Computed values

## Ag2SrBaP2 [P-3m1]
PBEsol+D3(BJ) results
volume of the unit cell: 136.7 Å³
number of formula units Z: 1

## TaScC2 [I41/amd]
r2SCAN meta-GGA results
volume of the unit cell (Z = 4): 185.6 Å³

## thortveitite-type manganese pyrovanadate
HSE06 hybrid DFT results
volume of the unit cell: 282.9 Å³
number of atoms in the cell: 22

## Nb2C [Fd-3m]
SevenNet-0 (machine-learned potential) results
volume of the unit cell (Z = 16): 689.3 Å³

## Al4FeMn3 [P4/mmm]
r2SCAN meta-GGA results
volume of the unit cell (8 atoms): 109.0 Å³

## Mo2VB2 [P4/mbm]
PET-OMAD-S (machine-learned potential) results
volume of the unit cell: 106.1 Å³
number of formula units Z: 2

## Pt2Ni3Al5 [P2/m]
r2SCAN meta-GGA results
volume of the unit cell (Z = 1): 128.1 Å³

## ordered Mo0.5W0.5Se2 [P-3m1]
PBE+D3(BJ) results
volume of the unit cell: 237.6 Å³
number of atoms in the cell: 12
volume per atom: 19.80 Å³

## RbB2F7 [P1]
r2SCAN+rVV10 results
volume of the unit cell (Z = 2): 266.2 Å³

## scandium digermanide [Cmcm]
HISS results
volume of the unit cell: 217.7 Å³
number of atoms in the cell: 12
volume per atom: 18.14 Å³

## Sc9Bi3CN2 [P-3m1]
PET-OMat-S (machine-learned potential) results
volume of the unit cell (Z = 1): 278.9 Å³
volume per atom: 18.60 Å³

## NpIn2LiCl6 [C2/m]
r2SCAN+U results
volume of the unit cell (Z = 2): 565.0 Å³

## ordered Ba0.5Sr0.5TiO3 [P4/mmm]
DFT (PBE) results
volume of the unit cell (10 atoms): 126.3 Å³

## strontium thioaluminate [R-3m]
r2SCAN+rVV10 results
volume of the unit cell (hexagonal axes): 489.5 Å³
number of atoms in the cell: 21

## Mo2Ta2Nb3 [R-3m]
HISS results
volume of the unit cell (hexagonal axes): 359.7 Å³
number of formula units Z: 3

## Sn2PbSe3 [P-3m1]
DFT (PBEsol) results
volume of the unit cell: 161.8 Å³
number of atoms in the cell: 6

## ZrMn6Ge6 [P6/mmm]
DFT (PBEsol) results
volume of the unit cell (Z = 1): 176.7 Å³
volume per atom: 13.59 Å³

## GdRhIn2 [Cmcm]
r2SCAN meta-GGA results
volume of the unit cell (16 atoms): 349.9 Å³

## ZnPtIrTa [I-4m2]
AM05 results
volume of the unit cell: 117.7 Å³
number of atoms in the cell: 8
volume per atom: 14.71 Å³

## ordered Ga0.5Al0.5P0.75As0.25 [Amm2]
PET-OMat-S (machine-learned potential) results
volume of the unit cell (16 atoms): 344.5 Å³

## Mo4AlRb5O16 [P1]
r2SCAN meta-GGA results
volume of the unit cell (Z = 1): 502.6 Å³

## GaZnHf4 [I422]
HSE06 hybrid DFT results
volume of the unit cell: 237.6 Å³
number of atoms in the cell: 12

## TiBr2Cl [P-1]
r2SCAN+rVV10 results
volume of the unit cell: 214.3 Å³
number of formula units Z: 2

## In2BP2Sb [I4mm]
DFT (PBE) results
volume of the unit cell: 306.3 Å³
number of formula units Z: 2
volume per atom: 25.52 Å³

## FeCdC2O6 [R-3]
DFT (PBEsol) results
volume of the unit cell (hexagonal axes): 311.6 Å³
number of atoms in the cell: 30

## Mg2Sr Laves phase
DFT (PBEsol) results
volume of the unit cell: 365.6 Å³
number of formula units Z: 4

## MgAm2B2O6 [C2/m]
r2SCAN meta-GGA results
volume of the unit cell (Z = 2): 251.9 Å³
volume per atom: 11.45 Å³

## L12 Pd3Au
PET-OMat-S (machine-learned potential) results
volume of the unit cell: 63.70 Å³
number of atoms in the cell: 4

## TaGe [Cmcm]
r2SCAN meta-GGA results
volume of the unit cell: 133.8 Å³
number of atoms in the cell: 8

## CdHgSSe [Cm]
DFT (PBEsol) results
volume of the unit cell (24 atoms): 644.5 Å³

## Hg2Zn3MgO6 [Pm]
r2SCAN meta-GGA results
volume of the unit cell: 143.6 Å³
number of formula units Z: 1
volume per atom: 11.96 Å³

## ZnY6Ge2S14 [P3]
r2SCAN meta-GGA results
volume of the unit cell: 486.7 Å³
number of atoms in the cell: 23
volume per atom: 21.16 Å³